DFT results

PBEsol+DMFT run on B₂Nb (#166) finished: largest persistent d-electron local moment in the paramagnet = 0.082 μB, largest equal-time local magnetic moment of any d shell = 1.678 μB, quasiparticle mass renormalization = 1.065
PBEsol+DMFT run on Mo₄S₃SeTe₄ (#156), Cl_Te (site 1 of 4), 1 in 12 finished: largest persistent d-electron local moment in the paramagnet = 0.129 μB, largest equal-time local magnetic moment of any d shell = 1.789 μB
PBEsol+DMFT run on ClCoF (#11) finished: largest persistent d-electron local moment in the paramagnet = 2.908 μB, largest equal-time local magnetic moment of any d shell = 2.924 μB
PBEsol+DMFT run on NiBi (Cmcm), Al substituting for Ni, 1 in 12 finished: largest persistent d-electron local moment in the paramagnet = 0.099 μB, largest equal-time local magnetic moment of any d shell = 0.963 μB
PBEsol+DMFT run on CuRuZn₂ (#221) finished: largest persistent d-electron local moment in the paramagnet = 0.528 μB, largest equal-time local magnetic moment of any d shell = 1.488 μB, quasiparticle mass renormalization = 1.345
PBEsol+DMFT run on MnGaGe (P4/nmm), +2% biaxial strain in the (001) plane finished: largest persistent d-electron local moment in the paramagnet = 1.886 μB, largest equal-time local magnetic moment of any d shell = 2.569 μB
PBEsol+DMFT run on CuNbTe₂(010) surface (#11), 3.8 Å film finished: largest persistent d-electron local moment in the paramagnet = 0.539 μB, largest equal-time local magnetic moment of any d shell = 1.770 μB, quasiparticle mass renormalization = 1.444